La3GdO(1 1 1) in #221 was studied in r2SCAN, where its work function Φ equals 3.23 eV. Within r2SCAN, NbCrGe in #62 is found to have a Nb 4d PDOS at EF (states/eV/Nb atom) of 0.35, a Cr 3d PDOS at EF (states/eV/Cr atom) of 0.28, a Ge 4s PDOS at EF (states/eV/Ge atom) of 0.005 and a Ge 4p PDOS at EF (states/eV/Ge atom) of 0.046. The (110) surface of LiTlPbO4 in Imma was studied in r2SCAN, where its specific surface energy equals 0.69 J m⁻². Sr6Mg23 in #225 was studied in r2SCAN (remark: metallic, and in good metals electrons carry most of the heat), where its K/G equals 1.54, its longitudinal sound velocity vL equals 5.05 km s⁻¹, its shear sound velocity equals 2.98 km s⁻¹, its average sound velocity equals 3.30 km s⁻¹, its θ_Debye equals 322 K and its minimum lattice contribution to the thermal conductivity equals 0.66 W m⁻¹ K⁻¹. Within PBEsol, KSrRhF6 in #149 (+1.5% biaxial strain in the (11-20) plane) is found to have a minimum optical phonon frequency ω_min at the Γ point (imaginary modes negative) of -37.88 cm^-1, a relative permittivity εr (electronic contribution, averaged over directions) of 2.406 and a directionally averaged long-wavelength refractive index of 1.551. Within Boltzmann equation in r²SCAN, LaBi3Ge3Se3S9 in #161 (temperature: 300) is found to have a BTE-calculated mean phonon thermal conductivity κph at room temperature using the r²SCAN functional of 0.44 W m⁻¹ K⁻¹, a smallest principal value of the lattice thermal conductivity tensor at room temperature from the Boltzmann transport equation with r²SCAN of 0.42 W m⁻¹ K⁻¹, a ratio of largest to smallest principal lattice thermal conductivity at room temperature from the phonon Boltzmann equation at the r²SCAN level of 1.06, a mean relative phonon linewidth at room temperature (r2SCAN) of 3.8 % and a relative coherence contribution to the lattice thermal conductivity at room temperature (r2SCAN) of 40 %. Within r²SCAN+U, MgMnGeO4 in Pnma is found to have a volume of 11.6 Å^3/atom. Sr3BiO6 in #148 was studied in r2SCAN, where its oxygen site moment equals 0.16 Bohr magnetons. cubic YOF(1 1 0) in #216 (outermost layer half a layer of YOF, subsurface YOF, from the bulk band edges) was studied in HSE06, where its surface ionisation energy equals 7.03 eV. a NbB2/CdS(0001) Schottky contact was studied in r²SCAN with HSE06 band edges (remark: this method failed a lab check: a barrier's change between two contacts on one III–V crystal; this method failed a lab check: a barrier's change between two nitrides or other such compounds on Si or Ge), where its n-SBH equals -0.09 eV and its p-SBH equals 2.26 eV. Within r2SCAN, Sr4IrZn3 in Pmm2 is found to have an Ir–Zn nearest-neighbor distance of 2.51 Å, a dNN(Zn–Zn) of 2.56 Å, a Sr–Ir nearest-neighbor distance of 3.08 Å and a Sr–Zn nearest-neighbor distance of 3.14 Å. ordered AlAs0.25Sb0.75 in #38 was studied in MS-PBEl, where its theoretical band gap equals 0.86 eV.